C$_{10}$H$_{8}$Br$_{2}$CdCl$_{2}$N$_{2}$ (P2$_{1}$/c) / r2SCAN+rVV10 / hole mass (at 5° from a): 1.8 m_e / hole mass (at 5° from the normal to the ab plane): 8.1 m_e / hole mass (along b): 18 m_e
SiOCl2 (P-1) / r2SCAN+rVV10 / hole mass (at 19° from [10−1]): 2.1 m_e / hole mass (at 7° from [1−10]): 4.9 m_e / hole mass (at 12° from [111]): 19 m_e
Ca$_{3}$CoSe$_{4}$O$_{12}$ (I4$_{1}$/a) / r2SCAN+U / hole mass (in the ab plane): 6.4 m_e
UInCl$_{6}$ (R$\bar{3}$) / r2SCAN+U / hole mass (in the ab plane): 10 m_e / hole mass (along c): 2.7 m_e
CaCr$_{3}$O$_{13}$P$_{3}$ (P2$_{1}$/m) / r2SCAN+U / hole mass (along b): 3.2 m_e
CaSr$_{5}$Br$_{12}$ (C2/m) / r2SCAN+rVV10 / hole mass (normal to the ab plane): 0.69 m_e / hole mass (along a): 2.1 m_e / hole mass (along b): 2.1 m_e
TcCa$_{2}$KN$_{4}$ (Pmn2$_{1}$) / r²SCAN / hole mass (along c): 7.2 m_e / hole mass (along a): 8.3 m_e / hole mass (along b): 13 m_e
KErSe$_{2}$O$_{8}$ (P$\bar{3}$) / r²SCAN / hole mass (in the ab plane): 12 m_e / hole mass (along c): 9.7 m_e
PuMg$_{2}$AgO$_{6}$ (R3) / r²SCAN / hole mass (in the ab plane): 9.6 m_e / hole mass (along c): 7.3 m_e
In4SnS7 (Pc) / r2SCAN+rVV10 / hole mass (at 12° from [10−1]): 1.5 m_e / hole mass (along b): 1.9 m_e / hole mass (at 19° from [101]): 5.9 m_e
monoclinic gadolinium aluminium borate (C2) / r²SCAN / hole mass (along b): 15 m_e
Fr$_{3}$H$_{2}$Br (P$\bar{3}$m1) / r2SCAN+rVV10 / hole mass (in the ab plane): 1.2 m_e / hole mass (along c): 3.6 m_e
C22H26Br2CuN2O4 (P-1) / r2SCAN+rVV10 / hole mass (at 15° from [1−11]): 6.1 m_e / hole mass (at 7° from [1−1−1]): 18 m_e / hole mass (at 21° from [110]): 27 m_e
Na4ScRh3O8 (R-3m) / r²SCAN / hole mass (in the ab plane): 7.4 m_e / hole mass (along c): 4.2 m_e
Cs3NdPm2S6 (C2/m) / r2SCAN+rVV10 / hole mass (along b): 0.77 m_e / hole mass (along a): 0.78 m_e / hole mass (normal to the ab plane): 4.1 m_e
C$_{15}$H$_{15}$ClN$_{2}$O$_{3}$ (P$\bar{1}$) / r2SCAN+rVV10 / hole mass (at 4° from [110]): 2.4 m_e / hole mass (at 22° from a): 7.2 m_e
C18H6Mg3O12 (R-3) / r2SCAN+rVV10 / hole mass (in the ab plane): 13 m_e / hole mass (along c): 8.3 m_e
TiPtF$_{6}$ (C2/m) / r2SCAN+rVV10 / hole mass (at 10° from [101]): 3.9 m_e / hole mass (at 22° from c): 23 m_e / hole mass (along b): 23 m_e
Rb3Fe2Se4 (Pnma) / r2SCAN+rVV10 / hole mass (along c): 25 m_e / hole mass (along b): 28 m_e
C28H36S2 (P-1) / r2SCAN+rVV10 / hole mass (at 7° from a): 2.3 m_e / hole mass (at 12° from the normal to the ab plane): 13 m_e / hole mass (normal to the ac plane): 48 m_e
Hf3Ni4Sb2As2 (I-42m) / r²SCAN / hole mass (in the ab plane): 0.85 m_e / hole mass (along c): 0.89 m_e
AgCsTe$_{2}$ (C2/m) / r2SCAN+rVV10 / hole mass (at 5° from [101]): 0.18 m_e / hole mass (at 15° from [10−1]): 1.1 m_e / hole mass (along b): 1.8 m_e
RaSr2MgSi2O8 (P-3m1) / r²SCAN / hole mass (in the ab plane): 4.3 m_e / hole mass (along c): 1.3 m_e
ordered Hg$_{0.5}$Zn$_{0.5}$Te (Cm) / r2SCAN+rVV10 / hole mass (along b): 0.18 m_e / hole mass (at 23° from the normal to the ab plane): 0.54 m_e / hole mass (at 3° from [10−1]): 1.4 m_e